BaLaMnO4 (space group Pnma); r2SCAN+U; hydrostatic pressure coefficient of the energy gap 17.7 meV/GPa; theoretical bandgap volume deformation potential αV -2.23 eV; theoretical dE_g^dir/d ln V -1.96 eV; d ln μ/d ln V of the magnetic moment μ 0.20; bulk modulus 126 GPa